Simulation summary

Cu1 Sn1 Ti1 (P6_3/mmc, hexagonal) | r²SCAN | density 7.63 g/cm^3 | decomposition energy (negative if stable) 21 meV atom⁻¹ | E_coh per atom 4.17 eV atom⁻¹ | electronic DOS g(EF) 0.37 per eV per atom
Li2 Mo1 O6 Te1 (R3, rhombohedral) | r2SCAN+rVV10 | density 4.81 g/cm^3 | decomposition energy (negative if stable) 48 meV atom⁻¹ | E_coh per atom 4.81 eV atom⁻¹ [measured: Li2 Mo1 O6 Te1 (P21/c): density = 4.548 g/cm³ (X-ray density, X-ray structure determination)]
monoclinic V2O3 | r2SCAN+U+rVV10 | density 4.93 g/cm^3 | decomposition energy (negative if stable) -42 meV atom⁻¹ [measured: V2O3 (corundum, R-3c): density = 4.87 g/cm³ (given as specific gravity)]
B1 Eu1 O3 (R-3c, rhombohedral) | r²SCAN | density 5.53 g/cm^3 | decomposition energy (negative if stable) 62 meV atom⁻¹ | E_coh per atom 6.34 eV atom⁻¹